Computed values

tetragonal Sn2NiCoCa (I-4m2) | PBEsol+DMFT | highest long-lived on-site d-electron moment in the paramagnetic (PM) phase 0.503 μ_B | max. instantaneous d moment 1.450 μ_B | quasiparticle mass enhancement factor m*/m_b 1.633
Co2Ni3Ag (P4/mmm), +1.5% biaxial strain in the (001) plane | SevenNet-0 (machine-learned potential) (remark: without LO-TO splitting) | highest phonon wavenumber at q = 0 (without LO–TO splitting) 265 cm-1